{"formula": "cesium silicofluoride", "sg": "Fm-3m", "xc": "DFT-PBEsol", "unit-cell volume [Å³]": 693.4, "number of atoms in the cell": 36}
{"formula": "GaAlSb2", "sg": "Cm", "xc": "PET-MAD-S 1.6 (machine-learned potential)", "volume of the unit cell (24 atoms) [Å³]": 701.3}
{"formula": "TiNiIrGa", "sg": "F-43m", "xc": "DFT (r2SCAN)", "cell volume V [Å³]": 217.0, "number of formula units Z": 4}
{"formula": "ordered Rb0.75Li0.25O2", "sg": "I4/mmm", "xc": "DFT (r2SCAN)", "volume of the unit cell (24 atoms) [Å³]": 417.8, "volume per atom [Å³]": 17.41}
{"formula": "CaNbO3", "sg": "Imma", "xc": "DFT-PBEsol", "unit cell volume [Å³]": 243.6, "number of formula units Z": 4}
{"formula": "Sc10Si3As3", "sg": "P-62m", "xc": "DFT (r2SCAN)", "unit cell volume (16 atoms) [Å³]": 312.0}
{"formula": "NiAs-type chromium monoantimonide", "xc": "CHGNet 0.3.0 (machine-learned potential)", "volume of the conventional unit cell [Å³]": 80.03, "number of atoms in the cell": 4, "volume per atom [Å³]": 20.01}
{"formula": "dipotassium dimolybdate", "sg": "P-1", "xc": "DFT (r2SCAN)", "volume of the unit cell (Z = 2) [Å³]": 351.8}
{"formula": "NbMo", "sg": "Cmme", "xc": "MACE-MPA-0 (machine-learned potential)", "unit-cell volume [Å³]": 135.1, "number of formula units Z": 4}
{"formula": "TaNb2W2Mo", "sg": "Cmmm", "xc": "SG4", "unit-cell volume (12 atoms) [Å³]": 197.2, "volume per atom [Å³]": 16.43}
{"formula": "AgBiSeI2", "sg": "Cmcm", "xc": "r2SCAN+rVV10", "unit cell volume (Z = 4) [Å³]": 614.8, "volume per atom [Å³]": 30.74}
{"formula": "KI", "sg": "Fm-3m", "xc": "SevenNet-0 (machine-learned potential)", "unit cell volume (8 atoms) [Å³]": 373.2, "volume per atom [Å³]": 46.65}
{"formula": "Li3Cr2ZrS6", "sg": "C2/m", "xc": "DFT (r2SCAN)", "unit cell volume [Å³]": 405.1, "number of formula units Z": 2}
{"formula": "Mg2Ga4SnGeN8", "sg": "Amm2", "xc": "hybrid DFT (HSE06)", "volume of the unit cell (32 atoms) [Å³]": 387.0}
{"formula": "HgZn3S4", "sg": "P-4m2", "xc": "PBE+D3(BJ)", "unit cell volume [Å³]": 170.7, "number of formula units Z": 1, "volume per atom [Å³]": 21.34}
{"formula": "Rh2Pd3Bi4", "sg": "I4/mmm", "xc": "r2SCAN+rVV10", "unit-cell volume (Z = 2) [Å³]": 371.0}
{"formula": "Cs2CaFe(CN)6", "sg": "Fm-3m", "xc": "DFT (r2SCAN)", "cell volume [Å³]": 1288, "number of formula units Z": 4}
{"formula": "SrPtCuZn", "sg": "R3m", "xc": "DFT-PBEsol", "cell volume V (hexagonal axes) [Å³]": 251.2, "number of atoms in the cell": 12}
{"formula": "Cd4SSeTe2", "sg": "R3m", "xc": "PET-OMAD-S (machine-learned potential)", "unit cell volume (hexagonal axes) [Å³]": 723.6, "number of atoms in the cell": 24, "volume per atom [Å³]": 30.15}
{"formula": "YGaCl6", "sg": "R-3", "xc": "hybrid DFT (HSE06)", "unit-cell volume (hexagonal axes) [Å³]": 598.4, "number of formula units Z": 3}
{"formula": "LaIr2In2", "sg": "I4/mmm", "xc": "DFT (r2SCAN)", "unit cell volume [Å³]": 222.2, "number of formula units Z": 2, "volume per atom [Å³]": 22.22}
{"formula": "Mg4SeSTe2", "sg": "Pm", "xc": "rSCAN", "conventional cell volume [Å³]": 228.7, "number of formula units Z": 1, "volume per atom [Å³]": 28.59}
{"formula": "MgCu4P2", "sg": "R-3m", "xc": "DFT-PBEsol", "cell volume V (hexagonal axes, 21 atoms) [Å³]": 281.8}
{"formula": "Cs2Y2Hg2Se3S3", "sg": "Cm", "xc": "DFT (r2SCAN)", "cell volume V [Å³]": 738.2, "number of formula units Z": 2}